DFT results

Formula; Case; Functional; Remark; Transition level ε(0/+1) measured from the VBM [eV]; Transition level ε(0/+1) measured down from the CBM [eV]; Transition level ε(−1/0) measured from the VBM [eV]; Transition level ε(−1/0) measured down from the CBM [eV]; Transition level ε(−1/+1) measured from the VBM [eV]; Transition level ε(−1/+1) measured down from the CBM [eV]
a-La–Al–O (20 at.% La, 20 at.% Al and 60 at.% O); F dopant on an O site, mean across sites; HSE06; "this method failed its lab check; a learned potential made the glass; the carrier often lies away from the defect"; 4.63; 0.64; 4.43; 0.84; 4.53; 0.74